At the r2SCAN+U level, BaPrMn2O6 (P4/mmm) shows an energy above hull of 1 meV/atom, a states at Fermi level of 0.09 per eV per atom, an unenhanced Sommerfeld coefficient of 2.2 mJ/(mol K²), a density of 6.77 g/cm³ and a net moment without 4f moments of 7 μB per formula unit.